First-principles data

| Crystal | Symmetry | Case | Functional | Result |
|---|---|---|---|---|
| InGeS3 | P-31m | - | r2SCAN+D3(BJ) | lowest optical phonon at the zone centre (negative if imaginary) 58.02 cm⁻¹ |
| CdZn2S2Te | P3m1 | - | PET-OMat-S (machine-learned potential) | lowest optical phonon at the zone centre (negative if imaginary) 41.29 cm⁻¹; mean lattice thermal conductivity at 300 K 6.403 W/(m K); lattice thermal conductivity across the c axis at 300 K 6.419 W/(m K); lattice thermal conductivity along the c axis at 300 K 6.370 W/(m K); mean lattice thermal conductivity at 300 K with a single isotope of each element 6.581 W/(m K) |
| Sn3Si5 | R3m | - | PBEsol | lowest optical phonon at the zone centre (negative if imaginary) 46.33 cm⁻¹ |
| In2Al4P3As3 | P3m1 | (0001) biaxial strain, ε = +1% | PBEsol | lowest optical phonon at the zone centre (negative if imaginary) 35.40 cm⁻¹ |
| W2GaC | R3m | - | PET-OMAD-S (machine-learned potential) | lowest optical phonon at the zone centre (negative if imaginary) 91.60 cm⁻¹ |
| Ga2Se2Te | R-3m | +1% biaxial strain in (0001), no Poisson relaxation | r2SCAN+rVV10 | lowest optical phonon at the zone centre (negative if imaginary) -55.49 cm⁻¹ |
| RhPd5 | P4/mmm | (100) biaxial strain, ε = -3% | PBEsol | lowest optical phonon at the zone centre (negative if imaginary) 80.54 cm⁻¹ |
| Pt5Ge | C2/m | - | r²SCAN | lowest optical phonon at the zone centre (negative if imaginary) 18.43 cm⁻¹ |
| hexagonal InGaO3 | P63/mmc | (11-20) biaxial strain, ε = -0.8% | PBEsol | lowest optical phonon at the zone centre (negative if imaginary) 83.50 cm⁻¹; mean lattice thermal conductivity at 300 K 22.29 W/(m K); lattice thermal conductivity across the c axis at 300 K 22.80 W/(m K); lattice thermal conductivity along the c axis at 300 K 21.29 W/(m K); mean lattice thermal conductivity at 300 K with a single isotope of each element 22.39 W/(m K) |
| VCr3B2 | Fmm2 | - | r²SCAN | lowest optical phonon at the zone centre (negative if imaginary) -155.7 cm⁻¹ |
| Sr2TeI2 | P-3m1 | - | HSE06+D3 | lowest optical phonon at the zone centre (negative if imaginary) 42.52 cm⁻¹ |
| Ti2ZrNi4Sb4 | I-42m | under +4.5% shear between [100] and [001] | PBEsol | lowest optical phonon at the zone centre (negative if imaginary) 101.9 cm⁻¹ |
| Ga2Al2As3Sb | C2 | (001) biaxial strain, ε = -1% | PET-OMAD-S+D3(BJ) (machine-learned potential) | lowest optical phonon at the zone centre (negative if imaginary) 65.69 cm⁻¹ |
| ZrRhPdAu | Pmmm | - | HSE06 | lowest optical phonon at the zone centre (negative if imaginary) 109.8 cm⁻¹ |
| Li3Ta2BiO9 | P-3m1 | - | PBEsol | lowest optical phonon at the zone centre (negative if imaginary) -193.1 cm⁻¹; mean electronic relative permittivity 5.032; long-wavelength refractive index (mean over directions) 2.243; birefringence (extraordinary less ordinary index) 0.045 |
| Hf5Pt3 | P-4m2 | uniaxial strain ∥ [001]: +3%, transverse dimensions constant | PBEsol | lowest optical phonon at the zone centre (negative if imaginary) 58.71 cm⁻¹ |
| MgAg3B | P63/mmc | - | PBEsol | lowest optical phonon at the zone centre (negative if imaginary) -236.4 cm⁻¹ |
| Ba2CaZn3O3S3 | R3 | -4.5% biaxial strain in (0001), no Poisson relaxation | PBEsol | lowest optical phonon at the zone centre (negative if imaginary) 64.17 cm⁻¹; mean electronic relative permittivity 5.270; long-wavelength refractive index (mean over directions) 2.296; birefringence (extraordinary less ordinary index) -0.207 |
| SrPt3Ga2 | P6/mmm | - | PBEsol | lowest optical phonon at the zone centre (negative if imaginary) 48.69 cm⁻¹ |
| Cd2HgZnSe3S | Pmm2 | (001) biaxial strain, ε = +2.4% | r²SCAN | lowest optical phonon at the zone centre (negative if imaginary) 27.35 cm⁻¹ |
| Ba3Ca2Bi2O2 | P-4m2 | - | PBEsol | lowest optical phonon at the zone centre (negative if imaginary) -196.6 cm⁻¹ |
| ordered BeS0.5Te0.5 | I-42d | (001) biaxial strain, ε = +2.4% | GAM | lowest optical phonon at the zone centre (negative if imaginary) 121.8 cm⁻¹; mean electronic relative permittivity 6.440; long-wavelength refractive index (mean over directions) 2.538; birefringence (extraordinary less ordinary index) -0.032 |
| Ga2AlP2As | Cm | - | LDA | lowest optical phonon at the zone centre (negative if imaginary) 86.92 cm⁻¹ |
| Ga4In2PSb5 | P3m1 | - | BEEF-vdW | lowest optical phonon at the zone centre (negative if imaginary) 28.95 cm⁻¹ |